Computed values

hexagonal VMn6C3 in P6_3mc, #186 by r²SCAN → volume of the unit cell 199.2 Å³, number of atoms in the cell 20
eta2-AlCu in C2/m, #12 by EAM (force field) → conventional cell volume (20 atoms) 268.8 Å³
TaB2 in P63/mmc by PBEsol → volume of the unit cell 115.6 Å³, number of formula units Z 4, volume per atom 9.631 Å³
trigonal Y2Se3 in P-3m1, #164 by LDA+SOC → volume of the conventional unit cell (5 atoms) 125.2 Å³
tetragonal GdOs2Si2 in I4/mmm, #139 by r²SCAN → unit cell volume 168.7 Å³, number of formula units Z 2
V3Mo3P2 in I222 by r²SCAN → cell volume V 437.1 Å³, number of atoms in the cell 32
Mg5In6 in C2/m by r²SCAN → volume of the unit cell (22 atoms) 526.7 Å³
orthorhombic Na2BeCl4 in Pnma, #62 by r²SCAN → unit cell volume 652.1 Å³, number of atoms in the cell 28, volume per atom 23.29 Å³
triclinic Al4SiGeS10 in P1, #1 by r²SCAN → conventional cell volume 384.9 Å³, number of formula units Z 1, volume per atom 24.05 Å³
trigonal ordered Mg0.25Hg0.75Se0.25Te0.75 in P3m1, #156 by M06-SX → unit cell volume (8 atoms) 267.0 Å³
tetragonal Pb2SnTiO6 in P4mm, #99 by LAK → unit-cell volume 134.6 Å³, number of atoms in the cell 10
Gd5Sb3 in P63/mcm by r2SCAN+rVV10 → unit cell volume 452.5 Å³, number of formula units Z 2
cubic Ca6GeO8 in Fm-3m, #225 by HSE06 → unit cell volume 831.0 Å³, number of atoms in the cell 60, volume per atom 13.85 Å³
rhombohedral Sc3AlGa4O12 in R3, #146 by SevenNet-l3i5 (machine-learned potential) → cell volume (hexagonal axes) 634.2 Å³, number of formula units Z 3, volume per atom 10.57 Å³
AuCu2Hg in I-4m2 by r²SCAN → conventional cell volume (8 atoms) 123.0 Å³
tetragonal TiRh2Al3 in P4/mmm, #123 by r²SCAN → unit cell volume (6 atoms) 85.16 Å³
cubic V4Ni2N in Fd-3m, #227 by r²SCAN → unit cell volume (112 atoms) 1253 Å³
In2Ga3P3S3 in Pmm2 by r²SCAN → conventional cell volume 254.8 Å³, number of formula units Z 1
monoclinic Sn2S3Te in C2, #5 by PET-OMAD-S (machine-learned potential) → unit cell volume 360.8 Å³, number of formula units Z 2
monoclinic SnSb2O7 in P2_1/c, #14 by r2SCAN+rVV10 → unit cell volume 926.4 Å³, number of atoms in the cell 80
orthorhombic Ca4NF5 in Immm, #71 by r2SCAN+rVV10 → unit cell volume 294.4 Å³, number of atoms in the cell 20
rhombohedral ordered HgSe0.4Te0.6 in R3m, #160 by PET-OMAD-S (machine-learned potential) → volume of the unit cell (hexagonal axes, 30 atoms) 969.0 Å³
rhombohedral AlBN2 in R3m, #160 by SCAN → unit cell volume (hexagonal axes, Z = 3) 98.06 Å³
WMo2N3 in P63mc by r²SCAN → volume of the unit cell 483.8 Å³, number of atoms in the cell 48
monoclinic WMoO5 in P2_1/c, #14 by r2SCAN+rVV10 → unit-cell volume 322.3 Å³, number of atoms in the cell 28
monoclinic KPu2SnBr8 in P2/m, #10 by r2SCAN+rVV10 → unit-cell volume (12 atoms) 430.2 Å³
Hf2TaNbC4 in Pmm2 by r²SCAN → volume of the unit cell 94.21 Å³, number of formula units Z 1
cubic La8MgAl7O24 in Pm-3m, #221 by r²SCAN → unit cell volume 440.4 Å³, number of formula units Z 1, volume per atom 11.01 Å³
monoclinic Cd2Sn2NAs3 in C2, #5 by PBEsol → unit cell volume (Z = 2) 385.5 Å³
rhombohedral Y2Cu2O3HSeS in R-3m, #166 by r2SCAN+D4 → unit-cell volume (hexagonal axes) 862.2 Å³, number of atoms in the cell 60
WMoTe4 in Pm by PBE+D3(BJ) → unit cell volume (12 atoms) 291.1 Å³
monoclinic Fe2InO4 in C2/m, #12 by r²SCAN → unit cell volume 330.1 Å³, number of formula units Z 4